crystal	space group	case	theory	result
K2Mn(SO4)2·4H2O	#2	-	r²SCAN+U	electron occupation of the 3p subshell per sulfur atom 1.2; VBM-referenced center of mass of the occupied S 3p partial DOS -6.74 eV; electron occupation of the 2p subshell per oxygen atom 5.0; VBM-referenced center of mass of the occupied O 2p partial DOS -4.00 eV
ordered RbBr0.2Cl0.8	#12	-	r²SCAN+rVV10	rate of change of the band gap with pressure 162 meV/GPa; theoretical hydrostatic deformation potential of the gap (dE_g/dlnV) -2.89 eV; theoretical rate of change of the minimum vertical gap with the natural logarithm of volume -2.89 eV; modulus of hydrostatic compression 17.8 GPa
Ba2NpSnS6	P21/c	-	r²SCAN+rVV10	electron DOS effective mass 2.6 m0; effective density of states at the conduction band edge at 300 K 1e+20 cm^-3; gap to the next-higher conduction band in the same spin channel 0.00 eV; energy separation to the opposite-spin conduction band minimum 0.27 eV; hole effective mass mp* 2.9 m0; mh* (DOS) 2.5 m0
VWSiC3	#156	-	HSE06	density of states N(E) averaged over approximately EF ± 0.2 eV 0.270 states/eV per atom
SrCoSi	#129	-	r2SCAN	unscreened plasma energy ħω_pl 3.3 eV; Fermi velocity vF (rms) 0.46 ×10⁶ m/s; density of states at the Fermi level for both spins 0.46 per eV per atom; electron–phonon mass-enhancement parameter λ 0.17; transport electron-phonon coupling constant 0.18; phonon energy ħω where cumulative λtr(ω) reaches λtr/2 19 meV
Li8Pb3	R-3m	-	r2SCAN	electron–phonon mass-enhancement parameter λ 0.31; percentage of the electron-phonon coupling constant λ from the three lowest branches 25 %; Tc 0.00 K; Tc (anisotropic) 0.00 K; electronic specific heat coefficient γ including electron-phonon enhancement 6.3 mJ/(K² mol of formula units); density of states at the Fermi level for both spins 0.18 per eV per atom
ZrAuIn	#216	Ga_{In} defect, at the chemical potential limit most favorable to the defect	r²SCAN with HSE06 band edges	formation energy (charge 0, Fermi level at VBM) 0.21 eV
K2CuAs	#63	v_{Cu} migration, ion charge: 1, path: the easiest	r²SCAN+rVV10 on a learned potential's paths	migration energy 1.28 eV
CsNbSe3	#36	-	r²SCAN+rVV10	average Cs Bader charge 0.81 e; average Nb Bader charge 1.71 e; average Se Bader charge -0.84 e
SrRuTaO6(10-11)	#149	terminated by 2 O, with Ta beneath and, on the other side, O-terminated, with O and Ru beneath	r2SCAN	γ_avg 0.82 J m⁻²; filled surface-state level above Ev 1.03 eV; mean surface stress (fxx + fyy)/2 (tension positive) 0.6 N/m
YNi4B	P6/mmm	at 5 GPa	vdW-DF2	density of states N(E) averaged over approximately EF ± 0.4 eV 0.540 states/eV per atom
Co3Pt	#65	-	r2SCAN	spectral reflectance R(λ) at 450 nm 63 %; spectral reflectance R(λ) at 550 nm 62 %; spectral reflectance R(λ) at 633 nm 63 %; spectral reflectance R(λ) at 650 nm 64 %
RbAgTe	#194	temperature: 300 K	r²SCAN+rVV10	phonon thermal conductivity along the a axis 1.8 W/(m·K); lattice thermal conductivity along the b axis 1.8 W/(m·K); κL,c 0.85 W/(m·K)
PtZr3S6Se2	R-3m	-0.8% uniaxial strain along [0001]	PBEsol	average volume per atom 22 Å³/atom
ScZr2Ni2	P4/mbm	(100) surface, 7.3 Å film	r2SCAN	surface energy γ 1.8 J m⁻²
KCaNiCl6	#5	-	HSE06	theoretical energy band gap 1.6 eV